Simulation summary

PET-MAD-S 1.6+D3(BJ) (machine-learned potential) run on monoclinic Hf2ZrS4Se2 in C2, #5 finished: cell volume = 423.3 Å³, number of atoms in the cell = 18
PET-OMat-S+D3(BJ) (machine-learned potential) run on orthorhombic Cd4S2SeTe in Amm2, #38 finished: cell volume (16 atoms) = 452.8 Å³